DFT results

r²SCAN run on Sn3Cu2Ag2Pd5 (#44), -2.4% uniaxial strain along [001] finished: maximum distance from Ag to its first-shell neighbors = 3.076 Å, mean lateral strain ε_lat = 1.013 %